DFT results

1. amorphous 76.2SiO<sub>2</sub>·18CaO·5.8Y<sub>2</sub>O<sub>3</sub>: r2SCAN+rVV10 (remark: a learned potential made the glass) minimum thermal conductivity κ<sub>min</sub> at 300 K from the Cahill model 1.0 W/m·K, high-temperature minimum thermal conductivity (Cahill model) 1.1 W/m·K, longitudinal sound velocity 5.61 km s⁻¹, shear wave speed 3.19 km s⁻¹